Calculations on Y6BiAs3P2 (space group C2/m) with r2SCAN+rVV10 yield an average Y Bader charge of 1.81 e, an average Bi Bader charge of -1.57 e, an average As Bader charge of -1.83 e and an average P Bader charge of -1.90 e. With HSE06 hybrid DFT, we obtain for LaAsTe(102) surface (space group Pnma, no. 62) (terminated by half a plane of As over Te, from the bulk band edges) a conduction band minimum below the vacuum level of 4.32 eV. Calculations on K₂PbO₃ (potassium metaplumbate) (space group Cmc2₁, no. 36) with r2SCAN meta-GGA yield an average K Bader charge of 0.84 e, an average Pb Bader charge of 1.91 e and an average O Bader charge of -1.20 e. Calculations on TaCoRhCu (space group Pmmm, no. 47) with r2SCAN meta-GGA yield a Ta 5d partial density of states at the Fermi level per eV per Ta atom of 0.21, a Co 3d partial density of states at the Fermi level per eV per Co atom of 0.18, a Rh 4d partial density of states at the Fermi level per eV per Rh atom of 0.089 and a Cu 3d partial density of states at the Fermi level per eV per Cu atom of 0.051. Calculations on Ca3Sn2N2 (space group P21/m) with r2SCAN meta-GGA yield a mean Ca Bader volume of 14.1 Å3, a mean Sn Bader volume of 34.8 Å3 and a mean N Bader volume of 19.1 Å3. Calculations on HgAsSb (space group P4/nmm, no. 129) with HSE06 hybrid DFT (remark: doubtful: it includes the strain energy of another functional's geometry) yield a heat of formation of 0.09 eV atom⁻¹. With r2SCAN meta-GGA, we obtain for a-Zr-Te-O (cation ratio Zr:Te = 42:58) (remark: a learned potential made the glass) a static relative permittivity εr of 18.392. Calculations on YVOSe2 (space group C2/m) with r2SCAN meta-GGA yield a heat of formation of -2.15 eV atom⁻¹.